## B1 MgO, Al–N complex (AlMg–NO)
HSE06 results
(+2/+1) thermodynamic transition level above the valence band edge: 0.54 eV
(+2/+1) thermodynamic transition level below the conduction band edge: 6.00 eV
(+1/0) thermodynamic transition level above the valence band edge: 1.77 eV
(+1/0) thermodynamic transition level below the conduction band edge: 4.77 eV

## CaLa$_2$Rh [R3m, #160]
r2SCAN results
E$_f$: -0.4 eV per atom

## rock-salt SrO
r2SCAN results
density: 5.01 g/cm³
energy relative to the most stable decomposition products: -830 meV per atom
cohesive energy E$_c$: 5.29 eV per atom
experimental value: density = 5.1 g/cm³ (rock-salt), cohesive energy = 1002 kJ/mol (heats of formation)

## K$_2$U$_3$O$_8$(IO$_3$)$_4$ [P-1, #2]
HSE06 results
theoretical minimum direct band gap: 4.06 eV

## Fe$_4$Ni$_5$Zn [Pmmm, #47]
r2SCAN results
Fe-3d N(E$_F$) per eV per Fe atom: 0.53
Ni-3d N(E$_F$) per eV per Ni atom: 0.38
Zn-3d N(E$_F$) per eV per Zn atom: 0.015

## Cd$_3$O$_2$(SO$_4$) [P-1, #2]
r²SCAN shifted to the HSE06 gap results
refractive index at 589 nm in a direction 26° from the b axis: 1.84
principal refractive index at 589 nm (20° from a): 1.84
n (λ = 589 nm, E at 30° to c): 1.86

## Hf$_4$VSn [C2/c, #15]
r2SCAN results
E$_f$: -0.1 eV per atom

## GeHfO$_4$ [Amm2, #38]
LDA results
remark: doubtful
directionally averaged hole effective mass (harmonic mean): 3.134 m_e

## MnVSb$_2$O$_8$ [Cmmm, #65]
r²SCAN + spin-orbit coupling results
m$_L$(V) with spins along the c direction: -0.031 Bohr magnetons

## CaMnOS [Cmc21]
r2SCAN results
incompressibility: 73 GPa

## melt-quenched amorphous 59.5HfO$_2$·32.4TiO$_2$·8.1Y$_2$O$_3$
r²SCAN+rVV10 results
remark: a learned potential made the glass
average Z*(Hf): 5.12 e
average Z*(O): -2.52 e
average Z*(Ti): 4.73 e
average Z*(Y): 4.01 e

## Rb$_4$PtAs$_2$ [C2/m, #12]
MACE-MPA-0 (machine-learned potential) results
volume per atom: 41 Å³/atom

## melt-quenched amorphous 24.2Ga$_2$O$_3$·48.4SnO$_2$·27.3ZnO
r²SCAN+rVV10 results
remark: a learned potential made the glass
Cahill-Watson-Pohl minimum thermal conductivity at T = 300 K: 1.0 W m⁻¹ K⁻¹
Cahill–Pohl κ$_{min}$(T → ∞): 1.2 W m⁻¹ K⁻¹
longitudinal speed of sound: 5.40 km/s
v$_T$: 2.80 km/s

## YPdAs [P63/mmc]
HSE06 results
theoretical energy band gap: 0.0 eV

## Pt$_2$Cu$_2$ZnGa$_2$ [C2/m, #12]
r2SCAN results
remark: metallic, and in good metals electrons carry most of the heat
B/G ratio: 3.18
longitudinal sound velocity v$_L$: 4.26 km/s
shear-wave speed c$_s$: 2.01 km/s
average sound velocity: 2.26 km/s
θ$_D$: 280 K
minimum lattice thermal conductivity: 0.80 W m⁻¹ K⁻¹

## ZrSeS [P3m1, #156]
r²SCAN+rVV10 and r²SCAN results
maximum longitudinal piezoelectric modulus e: 0.30 C m⁻²
max. longitudinal piezo coefficient d: 3.9 pC/N
max. shear d coefficient: 7.4 pC/N
magnitude of the hydrostatic piezoelectric coefficient d$_h$: 0.8 pC/N
maximum longitudinal g coefficient: 12.4 mV m/N
largest squared electromechanical coupling coefficient for thickness vibration: 0.2 %

## BaCaZnSn [F-43m, #216]
r2SCAN results
elastic shear modulus: 20.9 GPa
modulus of elasticity in tension: 51.4 GPa
Poisson's ratio ν: 0.23
density: 4.71 g/cm³
bulk modulus B: 31.5 GPa
universal anisotropy index A^U: 0.01

## Ti$_6$VIr$_5$ [Cmmm, #65]
r2SCAN results
E$_f$: -0.9 eV per atom

## La$_3$Ru$_2$Ge$_3$ [C2/m, #12], +1% biaxial strain in the (010) plane
r²SCAN+D3(BJ) results
average DOS within approximately ±0.2 eV of the Fermi level: 0.487 states/eV per atom
total energy per atom referenced to zero strain: 2.018 meV per atom
direction-averaged in-plane stress σ$_{ip}$ (positive for tension): 1.350 GPa

## Y$_3$Rh$_8$In [R3m, #160]
r2SCAN results
bare Drude plasma energy: 3.16 eV
lowest principal unscreened plasma frequency: 2.90 eV
first (lowest) plasmon energy: 10.10 eV
LSPR quality factor −ε′/ε″ (λ = 633 nm): 0.49
fraction of incident sunlight absorbed by an opaque specimen: 33 %
luminous transmittance of a 10 nm thick film: 19 %

## RePt$_6$Zn [P4/mmm, #123]
LDA+SOC results
average DOS within approximately ±0.2 eV of the Fermi level: 0.738 states/eV per atom

## KMo(SO$_4$)$_2$ [P-3, #147]
r²SCAN+U results
Curie point temperature: 5.0 K
mean-field ordering temperature: 10 K
Curie–Weiss θ: 10 K
magnon energy bandwidth: 2.7 meV

## Sc$_3$Ir$_2$In$_3$ [P-62m, #189]
MS2 results
volume per atom: 20 Å³/atom

## HfCo$_5$ [Cmmm, #65]
r2SCAN results
softest optical mode frequency at q = 0 (negative if unstable): 117.8 cm-1

## TiV3C4 [R-3m], spin-orbit: if heavy
r²SCAN with the coupling to phonons results
Sommerfeld coefficient γ (r2SCAN, SOC-corrected where applicable): 17.05 mJ/(mol K²)

## Li$_2$CuSbS$_4$ [Pc, #7], +2% biaxial strain in the (001) plane, other dimensions held
LDA results
theoretical energy band gap: 0.8 eV

## Ca$_3$PtSn$_3$ [C2/m, #12]
r2SCAN results
resistivity–mean free path product along the worst axis: 68.7 ×10⁻¹⁶ Ω m²

## Al$_2$ZnGeN$_4$ [I-4, #82]
HSE06 results
theoretical E$_g$^dir: 4.113 eV

## BaAuSbSe$_3$ [P2$_1$/m, #11]
r²SCAN+rVV10 results
Ba 5p orbital occupancy per atom: 6.0
centroid of the occupied Ba 5p PDOS (E$_{VBM}$ = 0): -13.30 eV
Au 5d orbital occupancy per atom: 9.7
centroid of the occupied Au 5d PDOS (E$_{VBM}$ = 0): -3.68 eV
Sb 5s orbital occupancy per atom: 2.0
centroid of the occupied Sb 5s PDOS (E$_{VBM}$ = 0): -8.58 eV

## RuRh$_4$Al$_5$ [P4/mmm, #123]
PBEsol results
incompressibility: 214 GPa

## CsAgCaH$_4$ [I4mm, #107]
PBEsol+D3(BJ) results
softest optical mode frequency at q = 0 (negative if unstable): -636.7 cm-1
orientationally averaged electronic relative permittivity ε$_r$,∞: 6.013
directionally averaged long-wavelength refractive index: 2.452

## CuMg$_2$Se$_6$ [Pbca, #61]
r²SCAN+rVV10 results
incompressibility: 62 GPa